Calculated properties

CsSrBr3 in Cmcm, no. 63; optB86b-vdW; calculated density: 4.02 g/cm³; energy above the convex hull of competing phases: -10 meV/atom
RhIrZn2 in R-3m, no. 166; DFT-r2SCAN; calculated density: 12.88 g/cm³; cohesive energy: 4.14 eV atom⁻¹; density of states at the Fermi level: 0.39 per eV per atom